Calculations on Cu3Ni3C2 in R32 with PET-OMat-S (machine-learned potential) yield a unit-cell volume (hexagonal axes, 24 atoms) of 250.3 Å³.
With DFT-r2SCAN, we obtain for AgCrS<sub>4</sub>Ti in Imma, no. 74 a unit cell volume of 538.4 Å³, a number of atoms in the cell of 28 and a volume per atom of 19.23 Å³.
With PBE+D3, we obtain for TaPt3 in P21/m a cell volume V of 247.4 Å³ and a number of atoms in the cell of 16.
Calculations on BaInPdPtTl in P4/nmm, no. 129 with DFT-r2SCAN yield a volume of the conventional unit cell (10 atoms) of 253.5 Å³.
With DFT (LDA), we obtain for O<sub>6</sub>PbRu<sub>2</sub>Sr in I-42m, no. 121 (remark: doubtful) a unit-cell volume of 235.2 Å³ and a number of atoms in the cell of 20.
With DFT-r2SCAN, we obtain for Na2Ti9O19 in C2/m a unit cell volume (60 atoms) of 696.6 Å³ and a volume per atom of 11.61 Å³.
With DFT-PBE, we obtain for FMg<sub>2</sub>MoN<sub>2</sub> in P-6m2, no. 187 a conventional cell volume (Z = 1) of 69.74 Å³ and a volume per atom of 11.62 Å³.
Calculations on BaGaZn in P6<sub>3</sub>/mmc, no. 194 with HSEsol yield a unit cell volume of 169.9 Å³ and a number of atoms in the cell of 6.
With DFT-PBE, we obtain for LiH in Fm-3m a unit cell volume of 65.65 Å³ and a number of formula units Z of 4.
Calculations on CaSn2Bi2 in R-3m with DFT (LDA) yield a unit cell volume (hexagonal axes, 15 atoms) of 456.8 Å³.
Calculations on AlN<sub>2</sub>Sc in I4<sub>1</sub>/amd, no. 141 with DFT-PBEsol yield a conventional cell volume of 158.0 Å³ and a number of atoms in the cell of 16.
Calculations on Sb<sub>2</sub>SrZn in P4/nmm, no. 129 with r2SCAN+rVV10 yield a cell volume V (8 atoms) of 219.5 Å³.